Computed values

amorphous Cu₆₈N₃₂ by r²SCAN (remark: a learned potential made the glass; not converged) → S(300 K) 9.0 μV/K